Simulation summary

Holes in Ag2ZnSiTe4 [I-42m] was studied in r2SCAN+SOC (remark: The undoped crystal's own electrons and holes change the coefficient by 10 μV/K or more up to 10¹⁸ per cm³ at 600 K and up to 10¹⁹ at 900 K, and the second set's often at heavier doping and lower temperature too. Those values, of which some even have their sign reversed, hang on the gap, and on giving electrons and holes the same relaxation time. r2SCAN usually makes a gap too narrow. HSE06 gives these bands a gap of 0.75 eV), where its 600 K Seebeck coefficient when doped to 1e+18 carriers per cubic centimeter equals 217 μV/K, its 600 K Seebeck coefficient when doped to 1e+19 carriers per cubic centimeter equals 330 μV/K, its 600 K Seebeck coefficient when doped to 1e+20 carriers per cubic centimeter equals 194 μV/K and its 600 K Seebeck coefficient when doped to 1e+21 carriers per cubic centimeter equals 91 μV/K.
P-type carriers in BaO₃Pd [P6₃mc] was studied in HSE06+SOC, where its 600 K Seebeck coefficient when doped to 1e+18 carriers per cubic centimeter equals 815 μV/K, its 600 K Seebeck coefficient when doped to 1e+19 carriers per cubic centimeter equals 617 μV/K, its 600 K Seebeck coefficient when doped to 1e+20 carriers per cubic centimeter equals 418 μV/K and its 600 K Seebeck coefficient when doped to 1e+21 carriers per cubic centimeter equals 218 μV/K.
Within r2SCAN+SOC, p-type carriers in C₄H₁₄O₆P₂Sn [P2₁/c] (remark: The holes are so heavy that they may hop rather than move in bands, which the calculation assumes) is found to have a 600 K Seebeck coefficient when doped to 1e+18 carriers per cubic centimeter of 758 μV/K, a 600 K Seebeck coefficient when doped to 1e+19 carriers per cubic centimeter of 560 μV/K, a 600 K Seebeck coefficient when doped to 1e+20 carriers per cubic centimeter of 361 μV/K and a 600 K Seebeck coefficient when doped to 1e+21 carriers per cubic centimeter of 158 μV/K.
Within HSE06+SOC, electrons in TlAlSiO4 [Pnma] is found to have a 600 K Seebeck coefficient when doped to 1e+18 carriers per cubic centimeter of -507 μV/K, a 600 K Seebeck coefficient when doped to 1e+19 carriers per cubic centimeter of -311 μV/K and a 600 K Seebeck coefficient when doped to 1e+20 carriers per cubic centimeter of -134 μV/K.